Q: What does PET-OMAD-S (machine-learned potential) give for HgZnS2 in Pmn21, no. 31?
A: The lowest optical phonon at the zone centre (negative if imaginary) is 26.16 cm⁻¹, the mean lattice thermal conductivity at 300 K is 1.934 W/(m K) and the mean lattice thermal conductivity at 300 K with a single isotope of each element is 1.963 W/(m K).

Q: What does PET-MAD-S 1.6 (machine-learned potential) give for TaVGe in Fmmm, no. 69?
A: The lowest optical phonon at the zone centre (negative if imaginary) is 97.15 cm⁻¹.